r²SCAN+U run on Cu₂Sr₄O₇ (space group P2₁/c), element: O finished: formation energy of a surface O vacancy = 1.16 eV